Calculated properties

AgAsMoO₆ (space group Pnma) by r2SCAN meta-GGA → density ρ 4.97 g/cm^3, crystal binding energy relative to isolated atoms 4.62 eV/atom